Crystal & Space group & Method & Unit cell volume (5 atoms) [Å³] \\
\hline
Mn2SrAs2 & P-3m1 & revPBE & 116.8 \\